PBEsol gives cubic BAs a conventional cell volume (8 atoms) of 108.8 Å³. r²SCAN gives Ti3Cu2Ru (Pmmn) a conventional cell volume of 173.7 Å³ and a number of atoms in the cell of 12. PET-OMat-S (machine-learned potential) gives PdCuIn4 (I422, #97) a conventional cell volume (Z = 2) of 247.1 Å³. r2SCAN+rVV10 gives Cd(OH)Br (P6_3mc, #186) a conventional cell volume of 128.0 Å³ and a number of atoms in the cell of 8. PBEsol gives MoPt (Pmma) a conventional cell volume of 59.50 Å³ and a number of atoms in the cell of 4. PET-OMat-S (machine-learned potential) predicts that BaLaPd2As2 (P-3m1, #164) has a conventional cell volume (Z = 1) of 148.8 Å³ and a volume per atom of 24.79 Å³. PET-OMat-S (machine-learned potential) gives Ga4Al2N3AsP2 (R3, #146) a conventional cell volume (hexagonal axes) of 577.7 Å³, a number of atoms in the cell of 36 and a volume per atom of 16.05 Å³. r²SCAN gives NdRh6InB2 (Fm-3m) a conventional cell volume (Z = 4) of 580.4 Å³. MEAM (force field) predicts that Mn3Fe2 (P4/mmm, #123) has a conventional cell volume of 121.0 Å³ and a number of atoms in the cell of 10. r2SCAN+U+rVV10 gives CsCoScCl6 (C2, #5) a conventional cell volume (18 atoms) of 550.3 Å³. r²SCAN gives Li3NiIr5Zn (P1) a conventional cell volume (20 atoms) of 264.2 Å³ and a volume per atom of 13.21 Å³. PET-OMat-S (machine-learned potential) gives ZnCu2Ag (P4/mmm, #123) a conventional cell volume of 55.66 Å³ and a number of atoms in the cell of 4. r2SCAN+rVV10 predicts that (CO2)(Br2) (P2_1/c, #14) has a conventional cell volume (Z = 2) of 222.7 Å³ and a volume per atom of 22.27 Å³. r2SCAN+rVV10 predicts that Na5Bi4Se9 (C2/m) has a conventional cell volume (Z = 2) of 937.4 Å³. revTPSS gives WZ AlAs a conventional cell volume (4 atoms) of 91.91 Å³ and a volume per atom of 22.98 Å³. MACE-MPA-0 (machine-learned potential) predicts that GeSn4 (R-3m, #166) has a conventional cell volume (hexagonal axes, 30 atoms) of 994.6 Å³ and a volume per atom of 33.15 Å³.